Computed values

GGA-PBEsol gives MgTaAu2 [P4/mmm] a B$_0$ of 137 GPa.
r2SCAN+rVV10 predicts that potassium cadmium ruthenium chloride (KCdRuCl$_6$) [P312] has a total magnetic moment per atom of 0.00 μB/atom.
r2SCAN+rVV10 gives LaBi2Sb2 [Cmcm] an unscreened plasma frequency of 3.62 eV, an rms Fermi velocity ⟨v_F²⟩^(1/2) of 6.49 ×10⁵ m/s, a ρλ of 26.6 ×10⁻¹⁶ Ω m², an ω$_p$,min of 1.46 eV, a Drude plasma energy (maximum over directions) of 4.70 eV and an electrical resistivity times electron mean free path (ρ·λ) for transport along the best axis of 16.8 ×10⁻¹⁶ Ω m².
r2SCAN+rVV10 predicts that cubic FeCo (110)/monoclinic TiS$_3$ (001) (remark: this method failed a lab check: work of separation) has a W$_{sep}$ of 2.08 J/m².
r²SCAN gives intermetallic Sc$_6$Pt$_5$Al [P2/m] a 3d-projected local density of states at the Fermi level per eV per scandium atom of 0.61, a 5d-projected local density of states at the Fermi level per eV per platinum atom of 0.22 and a 3p-projected local density of states at the Fermi level per eV per aluminum atom of 0.54.
r2SCAN+rVV10 predicts that ZrI2Br [Ama2] has a V$_{zz}$(Zr) of -11.4 ×10²¹ V/m², an electric field gradient asymmetry η at the zirconium nucleus of 0.02, an absolute value of the nuclear quadrupole coupling constant of zirconium of 48.4 MHz, a highest nuclear quadrupole resonance frequency of zirconium of 14.5 MHz, a V$_{zz}$(Br) of -10.7 ×10²¹ V/m² and an electric field gradient asymmetry η at the bromine nucleus of 0.64.
r2SCAN+rVV10 with HSE06 band edges gives cubic KCl (100) on top of cubic TlCl (100), lattice match 2 a VBO (KCl relative to TlCl) of -2.13 eV and a CBO (KCl relative to TlCl) of 2.20 eV.
r2SCAN+rVV10 predicts that YAsS3 [Ama2] (at 300 K) has a lattice contribution to the thermal conductivity of 1.3 W/(m K), a κ$_{lat}$ without phonon-isotope scattering of 1.3 W/(m K), a lattice thermal conductivity including grain-boundary scattering (100 nm grains) of 1.0 W/(m K), a phononic thermal diffusivity of 0.89 mm²/s, a constant-volume heat capacity of 1.41 MJ/(m³ K) and a heat-capacity-weighted anharmonic linewidth (% of frequency) of 3.5.
r²SCAN predicts that Zr2AuP [R-3m] has a color coordinate L* of 73, a CIE a* of 2, a b* coordinate in CIELAB colour space of 3 and a chroma in the CIE L*a*b* colour space of 4.
r2SCAN with spin–orbit coupling predicts that C$_{20}$H$_{14}$MnO$_{10}$ [P$\bar{1}$] has a spin-only saturation magnetization μ₀M_s of 0.14 T.
r²SCAN predicts that titanium niobium indium carbide (Ti$_2$Nb$_4$In$_3$C$_3$) [C2/c] has a ρλ product along the least favorable axis of 35.6 ×10⁻¹⁶ Ω m².
r²SCAN gives intermetallic Zr$_6$Ni$_7$Al$_{16}$ [Fm$\bar{3}$m] a volume-normalised absorption cross-section of a small spherical particle in water over 400–700 nm of 13 μm²/μm³ and a volume-normalised absorption cross-section of a small spherical particle in water over 700–1350 nm of 3.9 μm²/μm³.